Crystal; Space group; System; Functional; Remark; Result; measured
C9H7NO4Zn; C2/c; S on O's site, site 8f at 0.21 0.01 0.3, in equilibrium with the phases into which the crystal would decompose; r²SCAN+rVV10 with HSE06 band edges; -; "defect formation energy of the 0 charge state for EF at the valence band edge 1.62 eV; defect formation energy of the -1 charge state for EF at the valence band edge 6.45 eV"; -
Y3NbO7(210) surface; P-1, triclinic; terminated by 2 O over O, O, 2 O and O, from the bulk band edges; DFT-r2SCAN; -; surface ionization energy 6.51 eV; -
ordered Ga2Se2Te0.5S0.5; Pmm2, orthorhombic; 2:2 superlattice; B3LYP; -; computed energy gap 2.93 eV; -
ordered CaBr0.5Cl1.5; C2/m, monoclinic; -; r²SCAN+rVV10; -; "me* along b 0.80 m_0; electron mass in a direction 20° away from the perpendicular to the b–c plane 0.91 m_0; electron effective mass at 20° from the c axis 1.1 m_0"; -
La2Te2S; Cmc21; electrons; HSE06 with spin–orbit coupling; -; "900 K Seebeck coefficient when doped to 1e+18 carriers per cubic centimeter -563 μV K⁻¹; 900 K Seebeck coefficient when doped to 1e+19 carriers per cubic centimeter -366 μV K⁻¹; 900 K Seebeck coefficient when doped to 1e+20 carriers per cubic centimeter -181 μV K⁻¹; 900 K Seebeck coefficient when doped to 1e+21 carriers per cubic centimeter -51 μV K⁻¹"; -
ScVO2(SeO3)2; P21/c; -; DFT-r2SCAN; -; "shear modulus G 27.5 GPa; Young's modulus (Y) 67.7 GPa; Poisson ratio 0.23; theoretical density 3.60 g/cm^3; B 38.2 GPa; universal anisotropy index A^U 0.99"; density = 3.647 g/cm³ (β, calculated from X-ray cell)
cubic Ir(100) grown on tetragonal CdZnTe2(001) [zincblende (100)]; -; -; r²SCAN+rVV10; this method failed a lab check: work of separation; work of separation per unit area 2.59 J m-2; -
yttrium(III) sulfide; P21/m, monoclinic; -; DFT-r2SCAN; -; "energy above the ground-state hull 16 meV per atom; cohesion energy 5.81 eV/atom; theoretical density 3.91 g/cm^3"; Y2S3 (δ, P21/m): density = 3.87 g/cm³